Hf2Ta5Ga in P4/mmm was studied in r2SCAN meta-GGA, where its formation energy equals -0.12 eV atom⁻¹.
BiSbCl4 in P1, no. 1 was studied in r2SCAN+rVV10, where its formation energy equals -0.96 eV atom⁻¹.
YNi2Cu3 in P6/mmm, no. 191 was studied in r2SCAN meta-GGA, where its formation energy equals -0.24 eV atom⁻¹.
VAl3Ge in R-3m was studied in r2SCAN meta-GGA, where its formation energy equals -0.06 eV atom⁻¹.
ZnO in P4_2/mnm, no. 136 was studied in MACE-MPA-0 (machine-learned potential), where its formation energy equals -1.54 eV atom⁻¹. As measured, ZnO (P63mc) has a formation enthalpy of -348 kJ/mol (298 K).
Rb3U2Cl9 in R-3c was studied in r2SCAN+rVV10, where its formation energy equals -2.28 eV atom⁻¹.
Within HSE06+D3, H3Br4O2Cl in P1, no. 1 is found to have a formation energy of -0.44 eV atom⁻¹.
SrSiN2 in Cmce, no. 64 was studied in r2SCAN meta-GGA, where its formation energy equals -1.39 eV atom⁻¹.